Computed values

crystal; space group; theory; result
Pb3SI3Br; P21/m; r2SCAN+rVV10 and r2SCAN; "Frohlich constant for electrons 2.28; E_b (electron polaron) 34 meV; electron effective mass including polaronic renormalisation 0.72 m_e; Fröhlich electron-phonon coupling parameter for holes 3.38; E_b (hole polaron) 52 meV; polaron-renormalized hole effective mass 2.2 m_e"
ZnK2O2; Ibam, orthorhombic; DFT (r2SCAN); "Frohlich constant for electrons 2.78; E_b (electron polaron) 117 meV; electron effective mass including polaronic renormalisation 0.69 m_e; Fröhlich electron-phonon coupling parameter for holes 11.2; ⟨ħω_LO⟩ 41 meV"
In2AlAs3; I-4m2; r2SCAN+rVV10 and r2SCAN; "Frohlich constant for electrons 0.095; E_b (electron polaron) 3.0 meV; electron effective mass including polaronic renormalisation 0.061 m_e; Fröhlich electron-phonon coupling parameter for holes 0.218; E_b (hole polaron) 7.0 meV; polaron-renormalized hole effective mass 0.36 m_e"
strontium arsenide; Pnma, orthorhombic; r2SCAN+rVV10 and r2SCAN; "Frohlich constant for electrons 0.850; E_b (electron polaron) 18 meV; electron effective mass including polaronic renormalisation 0.25 m_e; Fröhlich electron-phonon coupling parameter for holes 1.70; E_b (hole polaron) 37 meV; polaron-renormalized hole effective mass 1.2 m_e"
Zn3P2S8; P-4n2, tetragonal; DFT (r2SCAN); "Frohlich constant for electrons 1.83; E_b (electron polaron) 59 meV; electron effective mass including polaronic renormalisation 1.8 m_e; Fröhlich electron-phonon coupling parameter for holes 1.69; E_b (hole polaron) 54 meV; polaron-renormalized hole effective mass 1.5 m_e"
HgTlCl3; Pnma, orthorhombic; r2SCAN+rVV10 and r2SCAN; "Frohlich constant for electrons 4.63; E_b (electron polaron) 94 meV; Fröhlich electron-phonon coupling parameter for holes 7.30; ⟨ħω_LO⟩ 19 meV"
lithium erbium tetraphosphate; C2/c, monoclinic; DFT (r2SCAN); "Frohlich constant for electrons 2.47; E_b (electron polaron) 173 meV; electron effective mass including polaronic renormalisation 0.86 m_e; Fröhlich electron-phonon coupling parameter for holes 12.0; ⟨ħω_LO⟩ 68 meV"
gold monosulfide; C2/m, monoclinic; r2SCAN+rVV10 and r2SCAN; "Frohlich constant for electrons 0.054; E_b (electron polaron) 1.9 meV; electron effective mass including polaronic renormalisation 0.34 m_e; ⟨ħω_LO⟩ 36 meV"
Au2Sr5O8; I4/mmm, tetragonal; DFT (r2SCAN); "Frohlich constant for electrons 2.36; E_b (electron polaron) 106 meV; electron effective mass including polaronic renormalisation 0.99 m_e; Fröhlich electron-phonon coupling parameter for holes 3.77; E_b (hole polaron) 174 meV; polaron-renormalized hole effective mass 4.0 m_e"
LiGa(NH2)4; P21; r2SCAN+rVV10 and r2SCAN; "Frohlich constant for electrons 1.63; E_b (electron polaron) 95 meV; electron effective mass including polaronic renormalisation 0.62 m_e; Fröhlich electron-phonon coupling parameter for holes 3.93; E_b (hole polaron) 236 meV; ⟨ħω_LO⟩ 57 meV"
Lu3NbO7; P-1; DFT (r2SCAN); "Frohlich constant for electrons 5.08; E_b (electron polaron) 348 meV; Fröhlich electron-phonon coupling parameter for holes 4.30; E_b (hole polaron) 291 meV; ⟨ħω_LO⟩ 63 meV"
barium hexahydroxostannate; P21/c, monoclinic; DFT (r2SCAN); "Frohlich constant for electrons 3.17; E_b (electron polaron) 145 meV; electron effective mass including polaronic renormalisation 0.91 m_e; ⟨ħω_LO⟩ 44 meV"